Simulation summary

| Formula | Symmetry | Theory | Result |
|---|---|---|---|
| CuGeSTe | R3m | PBEsol | cell volume V (hexagonal axes) 227.2 Å³; number of atoms in the cell 12; volume per atom 18.93 Å³ |
| rock-salt InN | Fm-3m | PBEsol | unit cell volume 100.5 Å³; number of formula units Z 4; volume per atom 12.57 Å³ |
| AuCu₄Mg₃Zn | Fmm2, no. 42 | PBEsol | unit-cell volume (36 atoms) 522.2 Å³ |
| HfVB₄ | Immm, no. 71 | PET-OMAD-S (machine-learned potential) | unit-cell volume (Z = 2) 105.4 Å³ |